First-principles data

Task: estimate the PBEsol result for Al2 Nb1 Ti1 (I4/mmm).
Answer: near-Fermi-level density of states (DOS, window half-width ≈ 0.2 eV) 0.666 states/eV per atom, average Fermi velocity 3.952 10⁵ m/s, isotropic shear modulus μ (Hill approximation) 62.94 GPa, aggregate Young's modulus Y (VRH) 164.0 GPa, C11 170.0 GPa and C12 139.3 GPa

Task: estimate the MACE-MPA-0+D3(BJ) (machine-learned potential) result for a 2D slab of C1 O2 Ti2 (I-4m2) (3-layer).
Answer: cleavage energy 1.02 J/m2